Compound; Symmetry; Case; Functional; Remark; Result
NaAlF4; #63; (110) face, 7.1 Å slab; DFT (PBEsol); -; surface formation energy 0.52 J/m2
ZrPdCu2; #63; -; r2SCAN meta-GGA; -; enthalpy of formation -0.37 eV/atom
Hf2Sn; #65; -; DFT (PBEsol); -; lowest optical phonon frequency at Γ (imaginary shown as negative) 86.37 cm^-1
La(H2PO2)3·H2O; P-1; -; r2SCAN+rVV10; without LO-TO splitting; highest phonon wavenumber at q = 0 (without LO–TO splitting) 3518 cm^-1
Bi3O4Cl; P4/mmm; -; DFT (PBEsol); -; "c33 86.85 GPa; c44 17.68 GPa; ν_VRH 0.305; polycrystalline longitudinal sound velocity 3.613 km/s; aggregate shear-wave velocity V_S 1.913 km/s; Debye temperature from elastic constants 246.9 K"
InCrTeO6; P-31c; at 600 K; r2SCAN+U; -; "median MFP of heat-carrying phonons 35 nm; median group velocity of heat-carrying phonons 3.4 km/s; κ-weighted median phonon relaxation time 9.9 ps"
TiV3; Fm-3m; -; r2SCAN meta-GGA; -; "reflectivity at 450 nm 49 %; reflectivity at 550 nm 49 %; reflectivity at 633 nm 52 %; reflectivity at 650 nm 52 %"
MgIn2Te4; #82; T = 300 K; r2SCAN+rVV10; -; "force from third-order IFCs as % of that from second-order IFCs at classical thermal displacements 20; Γ_4ph as a percentage of Γ_total for heat-carrying phonons 11; coherences' conductivity κ_C as a percentage of total lattice thermal conductivity 1"